With HSE06, we obtain for Sr2LuAgF8 (strontium lutetium silver fluoride) (I4/mmm, tetragonal) a unit cell volume of 367.6 Å³ and a number of atoms in the cell of 24.
With AM05, we obtain for L12 NbAl3 a conventional cell volume of 62.24 Å³ and a number of formula units Z of 1.
Calculations on Ti3Mo (Imma) with EAM (force field) (remark: doubtful: it relaxed to a cell whose proportions differ from the given one's by over 8%) yield a unit-cell volume (Z = 4) of 273.3 Å³ and a volume per atom of 17.08 Å³.
Calculations on Pb5MgSe3S3 (P4/mmm, tetragonal) with r2SCAN yield a unit cell volume (Z = 1) of 323.6 Å³.
Calculations on Hg2Ge2N3Cl3 (R3, rhombohedral) with r2SCAN yield a unit cell volume (hexagonal axes, 30 atoms) of 518.1 Å³ and a volume per atom of 17.27 Å³.
With r2SCAN, we obtain for Ba5Zn2Th2O11 (barium zinc thorium oxide) (I4/mmm, tetragonal) a volume of the conventional unit cell of 674.4 Å³, a number of formula units Z of 2 and a volume per atom of 16.86 Å³.
Calculations on Zn5SSe2Te2 (I4mm, tetragonal) with r2SCAN yield a cell volume V (20 atoms) of 431.6 Å³.
With SevenNet-l3i5 (machine-learned potential), we obtain for HfZr3O8 (hafnium zirconium oxide) (I-42m, tetragonal) a unit cell volume of 279.3 Å³ and a number of atoms in the cell of 24.
Calculations on In2GaAlSeS5 (P1, triclinic) with PET-OMat-S (machine-learned potential) yield a cell volume of 210.5 Å³, a number of formula units Z of 1 and a volume per atom of 21.05 Å³.
With r2SCAN, we obtain for Sn(PO4)(OH)·H2O (P21/c, monoclinic) a unit cell volume of 473.9 Å³ and a number of formula units Z of 4.
Calculations on HfZr2N (hafnium zirconium nitride) (Immm, orthorhombic) with optPBE-vdW yield a unit cell volume of 146.0 Å³ and a number of formula units Z of 2.
With optB86b-vdW, we obtain for Tl2SeO3 (Cc) a unit cell volume (Z = 4) of 489.6 Å³ and a volume per atom of 20.40 Å³.